Computed values

Calculations on FeVO₄-I with r2SCAN+U yield a capacity on filling it with Li of 52 mAh/g.